Crystal	Symmetry	System	Method	Result
LuIn8As9	Cm	mid pair	r2SCAN0+SOC	theoretical widest gap in the density of states around E_F 1.565 eV; theoretical occupied-unoccupied gap 1.565 eV
ordered BeZnS0.5Te1.5	Pmm2	-	PBEsol+U	directionally averaged hole effective mass (harmonic mean) 0.298 m_0; median of the energy distribution of optical transitions 5.067 eV
Tl3HoI6	C2	-	r2SCAN+rVV10	electron effective mass along b 0.54 m_0; effective mass m_n* for electrons 17° away from the a axis 0.60 m_0; effective electron mass at 17° to the ab-plane normal 0.71 m_0
Ca2SiSe4	Ama2	-	r2SCAN+rVV10	E_form -1.5 eV per atom
CdNpI6	P-31m	-	r2SCAN+rVV10 shifted to the HSE06 gap	theoretical absorption onset energy minus bandgap 0.10 eV; direct absorption onset at α = 10 μm⁻¹ 3.29 eV; α_direct at λ = 589 nm 3.6 per μm; photovoltaic efficiency limit of a 0.5 μm film from direct optical transitions 21.1 %
La2Ni4AgSi3	P-4m2	neutral Si-on-Ni antisite (site 2 of 3), 30-atom cell	DFT (PBEsol)	near-Fermi-level density of states (DOS, window half-width ≈ 0.4 eV) 0.631 states/eV per atom
Sr2FeO3S	P4/nmm	-	r2SCAN meta-GGA	μ_0M 0.43 T; DOS spin polarization at E_F 53 %
CrTa4S8	P63/mmc	-	r2SCAN meta-GGA	volume scaling exponent of the magnetic moment 1.47; bulk modulus B 81.2 GPa